Ag2 Hf1 O6 Te1 [R3, No. 146] was studied in HSE06, where its strong-absorption edge at α = 10 × 10⁴ cm⁻¹ equals 4.629 eV, its reflectance at 589 nm equals 9.999 %, its index of refraction at 589 nm equals 1.925, its extinction coefficient at 589 nm equals 0.000, its index of refraction at 193 nm equals 2.126 and its extinction coefficient at 193 nm equals 0.398. S replacing O (site 2 of 5) in O5 V1 Y2 [C2/c, No. 15] (1 out of 20) was studied in r²SCAN+D3(BJ), where its net magnetic moment of the simulation cell (spin only) equals 4 μB and its maximum local spin moment equals 0.748 μB. Rb2CuAgH4 [Fddd] was studied in r²SCAN shifted to the HSE06 gap, where its long-wavelength refractive index equals 1.95, its ε_inf equals 3.80, its index of refraction at 589 nm equals 2.08, its double refraction at long wavelengths equals 0.289, its birefringence Δn at 589 nm equals 0.435 and its photon energy hν at the 1 per micron onset of direct absorption equals 2.71 eV. Within PET-OMat-S (machine-learned potential), Pb2 Sn1 Sr1 Te4 [P4/mmm, No. 123] is found to have a GH of 19.04 GPa, a Hill Young's modulus EH of 48.69 GPa, a C11 of 61.70 GPa, a C12 of 38.16 GPa, a C13 of 9.99 GPa and a C33 of 90.04 GPa. Within r²SCAN shifted to the HSE06 gap, Ag1 F2 Li1 [C2/m, No. 12] is found to have a photon energy hν at the 1 per micron onset of direct absorption of 5.16 eV, a calculated energy difference ΔE (absorption onset minus band gap) of 1.81 eV, a photon energy hν at the 10 per micron onset of direct absorption of 5.47 eV, a coefficient of direct absorption for 589 nm light of 0.00 per μm and a limiting efficiency of a 0.5-micrometre-thick solar cell based on the direct absorption spectrum of 0.0 %. Within r2SCAN, Cu2 Sc1 Si2 Y1 [P-3m1, No. 164] is found to have a ρλ along the worst axis of 44.5 ×10⁻¹⁶ Ω m². Within PBEsol, Ag3 Cs3 Sb2 [R-3m, No. 166] is found to have a mean atomic volume of 35.6 Å³ per atom. Bi1 Ca3 P1 [Pmmn, No. 59] was studied in r²SCAN+rVV10 shifted to the HSE06 gap, where its calculated energy difference ΔE (absorption onset minus band gap) equals 0.29 eV, its photon energy hν at the 10 per micron onset of direct absorption equals 2.00 eV, its coefficient of direct absorption for 589 nm light equals 17 per μm and its limiting efficiency of a 0.5-micrometre-thick solar cell based on the direct absorption spectrum equals 23.6 %. Cl3 Mg1 Rb1 [P63/mmc, No. 194] was studied in HSE06, where its calculated E_gap equals 6.45 eV. Within r2SCAN, Hf4 N2 Zn1 [Cmcm, No. 63] is found to have a ρλ along the worst axis of 34.5 ×10⁻¹⁶ Ω m². Sr2Pt3AgSb4 [P-4m2] was studied in r2SCAN, where its Fermi-level density of states g(EF) in the presence of SOC equals 0.32 per eV per atom. Within r2SCAN, Co1 Cr1 Ni1 Rh1 [Pmmm, No. 47] is found to have a Vzz at the Cr nucleus of 1.46 ×10²¹ V/m², a Cr-site field-gradient asymmetry parameter of 0.22, a magnitude of e²qQ/h at the Cr site of 5.30 MHz, a max. NQR freq. (Cr) of 2.67 MHz, a Vzz at the Co nucleus of 1.91 ×10²¹ V/m² and a Co-site field-gradient asymmetry parameter of 0.32. Within PBEsol, Al2 B3 N5 [R3m, No. 160] (P = 20 GPa) is found to have a lowest Γ-point phonon frequency excluding acoustic modes (imaginary reported as negative) of 118.0 1/cm, a lattice thermal conductivity (κxx + κyy + κzz)/3 at 300 K of 140.7 W m⁻¹ K⁻¹, a basal-plane (⊥ c) lattice thermal conductivity at T = 300 K of 179.8 W m⁻¹ K⁻¹ and a κl,avg (300 K, no isotope scattering) of 149.9 W m⁻¹ K⁻¹. Ge4 La2 Ni1 Zn1 [Amm2, No. 38] was studied in r2SCAN, where its stiffness coefficient c11 equals 136 GPa, its stiffness coefficient c12 equals 54.5 GPa, its stiffness coefficient c13 equals 72.5 GPa, its stiffness coefficient c22 equals 133 GPa, its stiffness coefficient c23 equals 59.5 GPa and its stiffness coefficient c33 equals 161 GPa. Within r2SCAN, the (11-20) surface of Y3Pd4 [R-3] (ending in Pd over Y) is found to have a surface formation energy of 1.29 J/m^2. Hf1 Se1 Si1 [P4/nmm, No. 129] was studied in r²SCAN + spin-orbit coupling (remark: The undoped crystal's own electrons and holes change the coefficient by 10 μV/K or more up to 10²¹ per cm³ at 300 K, up to 10²¹ at 600 K and up to 10²¹ at 900 K, and the second set's often at heavier doping and lower temperature too. Those values, of which some even have their sign reversed, hang on the overlap, and on giving electrons and holes the same relaxation time. r2SCAN can close a real gap. HSE06 gives these bands no gap), where its ni at 300 K equals 5.9e+20 cm^-3, its ni at 600 K equals 6.3e+20 cm^-3 and its ni at 900 K equals 7.1e+20 cm^-3.